Simulation summary

Calculations on ZrTe5 in Cmcm with r²SCAN+rVV10 yield a bulk over shear modulus of 2.03, a longitudinal sound speed of 2.63 km/s, a transverse sound speed of 1.43 km/s, a mean sound speed of 1.60 km/s, a Debye temperature of 147 K and a minimum lattice thermal conductivity of 0.29 W/(m K).
With r²SCAN with HSE06 band edges, we obtain for Li replacing Sr (LiSr) in ordered Sr₀.₅Ca₀.₅O in I4₁/amd (optimal growth conditions for forming the defect) (remark: further charges may be stable) a formation energy with Fermi level in mid gap of 0.09 eV.
Calculations on C₁₄H₁₀P₄ in P1̄ with rVV10 yield a lowest optical phonon at the zone centre (negative if imaginary) of 54.29 cm⁻¹.
With PET-MAD-S 1.6 (machine-learned potential), we obtain for Na3SeH in Pm-3m an energy of formation of -0.84 eV/atom.
Calculations on K₂Si₄O₉ (potassium tetrasilicate) in P1̄ with r²SCAN yield an elastic constant (C11) of 69.1 GPa, an elastic constant (C12) of 11.2 GPa, an elastic constant (C13) of -4.3 GPa, an elastic constant (C22) of 45.2 GPa, an elastic constant (C23) of 18.8 GPa and an elastic constant (C33) of 58.1 GPa.
Calculations on ZrS₂O₆ in P3̄m1 (in the ZrSe₂O₆ lattice) with DD-RSH-CAM yield a calculated smallest direct gap of 6.083 eV.
Calculations on a hexagonal tantalum diboride (0001)/tetragonal zinc silicon arsenide (101) Schottky contact with r²SCAN+rVV10 with HSE06 band edges (remark: this method failed a lab check: a barrier's change between two metals on one substrate) yield an electron barrier of 1.24 eV and a hole barrier of 0.456 eV.
With r²SCAN, we obtain for MgGa2Al2 in I4/mmm a reflectance (450 nm) of 75 %, a reflectance (550 nm) of 70 %, a reflectance (633 nm) of 56 % and a reflectance (650 nm) of 52 %.
Calculations on a Ta vacancy (VTa) in TaON (tantalum oxide nitride) in C2/m (4i site at (0.19, 0, 0.8), under the growth conditions most favorable for the defect) with r²SCAN with HSE06 band edges yield a formation energy with Fermi level at valence band top (charge +1) of 5.33 eV, a formation energy with Fermi level at valence band top (charge 0) of 7.87 eV, a formation energy with Fermi level at valence band top (charge -1) of 10.53 eV, a formation energy with Fermi level at valence band top (charge -4) of 16.81 eV and a formation energy with Fermi level at valence band top (charge -5) of 18.03 eV.
Calculations on the (101̄0) surface plane of NaTl₂CrCl₆ in P3̄m1 (11.9 Å thick film) with r²SCAN+rVV10 yield a largest spin moment on one atom of 2.800 μB.
Calculations on the (100) surface plane of TiV₂O₇ in C2/c with r²SCAN yield a surface energy of 0.35 J/m2.
With r²SCAN, we obtain for Ba2AgRhO6 in I4/m a nearest neighbours (Rh–O) of 1.91 Å, a nearest neighbours (Ag–O) of 2.12 Å and a nearest neighbours (Ba–O) of 2.74 Å.
Calculations on Cs₂ThI₈ in C2/m with r²SCAN+rVV10 yield a volume of 50.3 Å³/atom.
With r²SCAN, we obtain for Ta₂Nb₅ in I4/mmm an elastic constant (C11) of 257 GPa, an elastic constant (C12) of 147 GPa, an elastic constant (C13) of 144 GPa, an elastic constant (C33) of 261 GPa, an elastic constant (C44) of 15.6 GPa and an elastic constant (C66) of 28.8 GPa.
Calculations on Nb on Sn's site in MgSnSb2 in I-42d with HSE06 yield a transition level above valence band (+1/0) of 0.12 eV, a transition level below conduction band (+1/0) of 0.90 eV, a transition level above valence band (0/-1) of 0.73 eV and a transition level below conduction band (0/-1) of 0.29 eV.
Calculations on Ca₃Ni₃Zn in Cmcm with r²SCAN yield a shear modulus of 28.2 GPa, a Young's modulus of 73.2 GPa, a Poisson ratio of 0.30, a density of 4.36 g/cm³, a hydrostatic bulk modulus of 59.2 GPa and a universal anisotropy index of 0.09.
With r²SCAN+rVV10, we obtain for the (100) surface of Mg3CdTe4 in P-4m2 a surface energy of 0.45 J/m2.
With r²SCAN and PBEsol+U, we obtain for Pr₃OsO₇ in Cmcm (remark: has imaginary modes) an electronic permittivity of 5.96, a refractive index of 2.44, a birefringence of 0.146, a reflectance below the gap of 0.175, an electronic polarisability of 23.5 Å³ per formula unit and a highest polar longitudinal frequency of 673 cm-1.
Calculations on wurtzite aluminium nitride in P6₃mc with r²SCAN+rVV10 yield a density of 3.28 g/cm³, an energy above competing phases of -1654 meV/atom and a cohesive energy of 5.95 eV/atom. Measurements on AlN (P63mc) find a density of 3.26 g/cm³ (hexagonal, theoretical) and a cohesive energy of 5.76 eV per atom (heats of formation).
With r²SCAN, we obtain for PuPtH₆ in R3̄m a mean Bader basin volume (Pu) of 21.0 Å³, a mean Bader basin volume (Pt) of 18.9 Å³ and a mean Bader basin volume (H) of 5.9 Å³.
Calculations on LiAgPuCl₆ in P3̄1c with r²SCAN+U yield a field gradient Vzz (Cl) of 7.47 ×10²¹ V/m², a field gradient's asymmetry (Cl) of 0.72, a quadrupole coupling size (Cl) of 14.8 MHz and a highest NQR line (Cl) of 7.99 MHz.
Calculations on Ti₃Cu in Pm3̄m with PET-OMat-S (machine-learned potential) yield an energy of formation of 0.00 eV/atom.
With r²SCAN, we obtain for LiMnNiSn in F4̄3m an energy of formation of -0.32 eV/atom.
Calculations on GaTe (gallium(II) telluride) in R3m with r²SCAN + SOC (remark: The undoped crystal's own electrons and holes change the coefficient by 10 μV/K or more up to 10¹⁸ per cm³ at 600 K and up to 10¹⁹ at 900 K, and the second set's often at heavier doping and lower temperature too. Those values hang on the gap, and on giving electrons and holes the same relaxation time. r2SCAN usually makes a gap too narrow. HSE06 gives these bands a gap of 0.87 eV) yield a undoped carriers of each sign (300 K) of 2.3e+14 per cm³, a undoped carriers of each sign (600 K) of 1.3e+17 per cm³ and a undoped carriers of each sign (900 K) of 1.5e+18 per cm³.
Calculations on NaHg₃F₈ in Pm3̄m with r²SCAN yield a volume of 13.6 Å³/atom.
Calculations on HgCd₂STe₂ in C2 with HSE06 yield a volume of 28.5 Å³/atom.
With r²SCAN, we obtain for rhombohedral B₁₃C₂ (T = 600 K) a cubic forces at classical thermal displacements percent of harmonic of 20, a four phonon percent of heat carrying phonons scattering of 4 and a tunnelling percent of conductivity of 2.
With r²SCAN, we obtain for the (112) surface plane of U₄Al₇Si₅ in I4/mmm (U₄Al₇Si₅ termination above U₄Al₇Si₅) an outer atoms move out from slab middle (U) of -0.04 Å and an outer atoms move out from slab middle (Si) of -0.21 Å.
Calculations on valence-band holes in BaSrGaGeN in P2₁/m with HSE06 + SOC yield a highest power factor over relaxation time (300 K) of 12 ×10¹⁰ W/(m K² s), a highest power factor over relaxation time (600 K) of 28 ×10¹⁰ W/(m K² s) and a highest power factor over relaxation time (900 K) of 41 ×10¹⁰ W/(m K² s).
Calculations on amorphous Ge₀.₁₅Sb₀.₁₂Te₀.₂₆Se₀.₄₇ with r²SCAN+rVV10 (remark: a learned potential made the glass) yield a harmonic heat capacity (100 K) of 0.194 J/(g K), a harmonic heat capacity (150 K) of 0.224 J/(g K), a harmonic heat capacity (200 K) of 0.238 J/(g K), a harmonic heat capacity (250 K) of 0.245 J/(g K), a harmonic heat capacity (300 K) of 0.250 J/(g K) and a harmonic heat capacity (400 K) of 0.254 J/(g K).
Calculations on a titanium monoboride/c-BN(110) stack with r²SCAN yield an interface energy of 3.01 J/m².
Calculations on Ca₃Ga₂P₄ in C2/c (T = 300 K) with r²SCAN yield a frequency below which heat is carried (50%) of 51 cm-1 and a frequency below which heat is carried (90%) of 158 cm-1.